We ran r2SCAN+U on SrCoF5 (P21/c) and found that its cell volume (56 atoms) is 735.8 Å³. When BiGeSbO₆ (P312) is calculated with r²SCAN, the cell volume (Z = 1) is 114.8 Å³. We ran r²SCAN on Sr2PdAg (P4/mmm) and found that its cell volume is 110.6 Å³ and its number of formula units Z is 1. When YGeSi (Cmcm) is calculated with MACE-MPA-0 (machine-learned potential), the cell volume is 250.2 Å³, the number of formula units Z is 4 and the volume per atom is 20.85 Å³.